Calculated properties

Hf2Ga3 intermetallic (Fdd2, No. 43)
functional: r2SCAN
volume of the unit cell: 694.8 Å³
number of atoms in the cell: 40

SnPtO4 (C2/m)
functional: rVV10
unit cell volume (12 atoms): 151.6 Å³